Calculated properties

formula & symmetry & functional & result \\
\hline
Sr3Zn4Al4 & No. 217 & r2SCAN & per-atom electron population of the occupied Zn(3d) states 9.9; EF-referenced center of mass of the occupied Zn 3d partial DOS -7.55 eV; per-atom electron population of the occupied Al(3p) states 3.1; EF-referenced center of mass of the occupied Al 3p partial DOS -2.59 eV \\
CsCr3F9 & P6/mmm & r²SCAN+U & per-atom electron population of the occupied Cs(5p) states 6.0; EF-referenced center of mass of the occupied Cs 5p partial DOS -9.54 eV; per-atom electron population of the occupied Cr(3d) states 4.0; EF-referenced center of mass of the occupied Cr 3d partial DOS -4.31 eV; per-atom electron population of the occupied F(2p) states 5.7; EF-referenced center of mass of the occupied F 2p partial DOS -6.93 eV \\
Rb4Ag2SbAs & No. 38 & r²SCAN+rVV10 & per-atom electron population of the occupied Sb(5p) states 4.5; VBM-referenced center of mass of the occupied Sb 5p partial DOS -0.89 eV; per-atom electron population of the occupied As(4s) states 1.8; VBM-referenced center of mass of the occupied As 4s partial DOS -9.43 eV; per-atom electron population of the occupied As(4p) states 4.5; VBM-referenced center of mass of the occupied As 4p partial DOS -0.88 eV \\
TaVWMo & F-43m & r2SCAN & per-atom electron population of the occupied Mo(4d) states 5.3; EF-referenced center of mass of the occupied Mo 4d partial DOS -2.39 eV \\